cubic In2O3, indium-site calcium; HSE; net spin magnetic moment ms at defect charge 0 1 μ_B; net spin magnetic moment ms at defect charge -1 0 μ_B
Y4AgZnAl2 (R-3m); r²SCAN; bulk modulus B 68 GPa
B1 ThC; r²SCAN+SOC; density of states within about 0.2 eV of the Fermi energy 0.496 states/eV per atom; ⟨vF⟩ 3.413 10⁵ m/s
Cu6AgGa6 (Immm, orthorhombic); r²SCAN; DOS at the Fermi level 0.28 per eV per atom
LiWF6 (Fm-3m); BEEF-vdW (remark: doubtful: the average over energy may be far from the value at the Fermi level itself, and can even change the other way); density of states within about 0.4 eV of the Fermi energy 0.983 states/eV per atom
AuO (C2/m, monoclinic); r²SCAN+rVV10; second-order elastic constant C44 34.0 GPa; second-order elastic constant C55 10.9 GPa; second-order elastic constant C66 1.0 GPa; second-order elastic constant C15 -12.2 GPa; second-order elastic constant C25 -3.7 GPa; second-order elastic constant C35 -18.8 GPa
non-crystalline SrTiO (atomic ratio Sr:Ti:O = 20:20:60); r²SCAN+rVV10 (remark: a learned potential made the glass; this method failed its lab check; its conductivities tend to be low); Allen–Feldman thermal conductivity κAF at T = 600 K 0.810 W/mK
Rb4BiH (Cmcm, orthorhombic); r²SCAN+rVV10; n(H 1s) per atom summed over filled states 1.6; occupied H 1s band centre relative to the VBM -2.56 eV